Computed values

vdW-DF3-opt2 predicts that Sn3Se4TeS in Cm has a unit cell volume of 479.0 Å³, a number of atoms in the cell of 18 and a volume per atom of 26.61 Å³. HSEsol predicts that CrCs2O4 in Pnma has a cell volume of 576.8 Å³ and a number of formula units Z of 4. PET-OMat-S (machine-learned potential) predicts that Sn3Fe6TiHf2 in Immm has a cell volume of 348.3 Å³, a number of atoms in the cell of 24 and a volume per atom of 14.51 Å³. rigid-ion Morse (force field) gives ZrAl2SrO6 in R32 a cell volume V (hexagonal axes, 30 atoms) of 311.9 Å³.